DFT results

Calculations on an Y(Sr) center in cubic perovskite strontium metasilicate (1 in 8) with HSE12s (remark: doubtful: the moment doesn't fit the electron count, so bands are partly filled on this k-mesh) yield a calculated widest band gap in the vicinity of the Fermi level of 4.719 eV, a calculated ε(lowest unoccupied) − ε(highest occupied) of 0.000 eV, a net spin magnetization integrated over the cell of 0.750 Bohr magnetons and a maximum atom-resolved spin moment of 0.045 Bohr magnetons.
Calculations on a neutral Vac(P) center (site 1 of 2) in cadmium pyrophosphate (P1̄) (44-atom cell) with DD-RSH-CAM yield a calculated widest band gap in the vicinity of the Fermi level of 5.817 eV, a calculated ε(lowest unoccupied) − ε(highest occupied) of 5.817 eV, a net spin magnetization integrated over the cell of 1 Bohr magnetons and a maximum atom-resolved spin moment of 0.413 Bohr magnetons.
Calculations on N substituting for O (site 8 of 8) in Al2TaNbO8 (Cm) (4.17% N) with PBEsol (remark: doubtful) yield a calculated widest band gap in the vicinity of the Fermi level of 2.439 eV.
With r2SCAN, we obtain for Pd substituting for Mg in Mg2C (Fm-3m) (2.5% Pd) a calculated widest band gap in the vicinity of the Fermi level of 0.950 eV and a calculated ε(lowest unoccupied) − ε(highest occupied) of 0.000 eV.
With PBEsol+D3(BJ), we obtain for As substituting for P in PH4I (P4/nmm) (1 in 8) a calculated widest band gap in the vicinity of the Fermi level of 3.732 eV and a calculated ε(lowest unoccupied) − ε(highest occupied) of 3.732 eV.
Calculations on Ag₂In₂SiS₆ (Cc) with HISS yield a calculated widest band gap in the vicinity of the Fermi level of 2.722 eV and a calculated ε(lowest unoccupied) − ε(highest occupied) of 2.722 eV. Measurements on it find a band gap of 2.41 eV (monoclinic).
Calculations on an I(Te) center in LiLuSTe (P3m1) (1 in 9) with HSE06 yield a calculated widest band gap in the vicinity of the Fermi level of 2.237 eV and a maximum atom-resolved spin moment of 0.083 Bohr magnetons.
Calculations on a Cl(O) center (site 1 of 4) in CoP₂O₇ (C2) (1 in 21) with r2SCAN yield a calculated widest band gap in the vicinity of the Fermi level of 0.808 eV and a calculated ε(lowest unoccupied) − ε(highest occupied) of 0.000 eV.
With r²SCAN+D3(BJ)-ATM, we obtain for a Cs(Ba) center in Ba₃W₂O₉ (R3̄c) (1 in 6) a calculated widest band gap in the vicinity of the Fermi level of 3.064 eV and a calculated ε(lowest unoccupied) − ε(highest occupied) of 0.893 eV.
With HSE06, we obtain for a neutral Vac(In) center (site 2 of 2) in Sc₂In₃GaN₆ (C2/m) (36-atom cell) (remark: doubtful: the cells may differ in a second way, such as a distortion that only some of them made, so their differences needn't come from the stated change) a calculated widest band gap in the vicinity of the Fermi level of 1.252 eV and a calculated ε(lowest unoccupied) − ε(highest occupied) of 0.000 eV.
With HISS, we obtain for a S(O) center in KScO₂ (P6₃/mmc) (1 in 16) a calculated widest band gap in the vicinity of the Fermi level of 5.366 eV and a calculated ε(lowest unoccupied) − ε(highest occupied) of 5.366 eV.
Calculations on a neutral Se vacancy (site 1 of 3) in ZnGa2SSe3 (P1) (35-atom cell) with PBEsol yield a calculated widest band gap in the vicinity of the Fermi level of 1.699 eV and a calculated ε(lowest unoccupied) − ε(highest occupied) of 1.699 eV.
With HISS, we obtain for a Te(S) center (site 1 of 4) in Hg₃Zn₃S₄Se₂ (Pmm2) (1 in 8) a calculated widest band gap in the vicinity of the Fermi level of 1.370 eV and a calculated ε(lowest unoccupied) − ε(highest occupied) of 1.370 eV.
Calculations on In2AlAs3 (P63mc) with DD-RSH-CAM yield a calculated widest band gap in the vicinity of the Fermi level of 1.039 eV and a calculated ε(lowest unoccupied) − ε(highest occupied) of 1.039 eV.
With HSE06, we obtain for a Cd(Ag) center in AgP₃O₈ (C2/m) (1 in 4) a calculated widest band gap in the vicinity of the Fermi level of 3.011 eV, a calculated ε(lowest unoccupied) − ε(highest occupied) of 1.255 eV, a net spin magnetization integrated over the cell of 1 Bohr magnetons and a maximum atom-resolved spin moment of 0.268 Bohr magnetons.
Calculations on K₃LaBr₆ (R3̄) with AM05 yield a calculated widest band gap in the vicinity of the Fermi level of 4.136 eV and a calculated ε(lowest unoccupied) − ε(highest occupied) of 4.136 eV.
Calculations on a P(As) center in BaGe₂As₂ (P4₂mc) (6.25% P) with HSE06 yield a calculated widest band gap in the vicinity of the Fermi level of 0.724 eV and a calculated ε(lowest unoccupied) − ε(highest occupied) of 0.724 eV.
Calculations on a neutral Se vacancy (site 2 of 2) in Zn8S5Se3 (Pmm2) (32-atom cell) with HSE06 yield a calculated widest band gap in the vicinity of the Fermi level of 2.225 eV and a calculated ε(lowest unoccupied) − ε(highest occupied) of 2.225 eV.
With GW (G₀W₀@r²SCAN), we obtain for an As(Se) center (next to 1 Cr, 3 Na and 2 Sc) in Na₂ScCrSe₄ (P2/m) (1 in 16) (remark: doubtful) a calculated widest band gap in the vicinity of the Fermi level of 0.794 eV and a calculated ε(lowest unoccupied) − ε(highest occupied) of 0.794 eV.
With r²SCAN+D3(BJ)+SOC, we obtain for In₄AlP₂As₃ (P1) a calculated widest band gap in the vicinity of the Fermi level of 0.767 eV and a calculated ε(lowest unoccupied) − ε(highest occupied) of 0.767 eV.
With HSE06, we obtain for a neutral Oᵢ center in FrYO₂ (P6₃/mmc) (32-atom cell) a calculated widest band gap in the vicinity of the Fermi level of 1.995 eV, a calculated ε(lowest unoccupied) − ε(highest occupied) of 1.560 eV, a net spin magnetization integrated over the cell of 2 Bohr magnetons and a maximum atom-resolved spin moment of 1.056 Bohr magnetons.
With LDA, we obtain for a neutral Liᵢ center in In₃Ga₅P₈ (Amm2) (32-atom cell) a calculated widest band gap in the vicinity of the Fermi level of 0.932 eV and a calculated ε(lowest unoccupied) − ε(highest occupied) of 0.000 eV.
With PBEsol, we obtain for a Cu(Mn) center in MnAlF₅ (Cmcm) (1 in 6) a calculated widest band gap in the vicinity of the Fermi level of 2.278 eV and a calculated ε(lowest unoccupied) − ε(highest occupied) of 0.000 eV.
Calculations on CdZn3S3Se (P3m1) with PBE0@PBE yield a calculated widest band gap in the vicinity of the Fermi level of 2.436 eV and a calculated ε(lowest unoccupied) − ε(highest occupied) of 2.436 eV.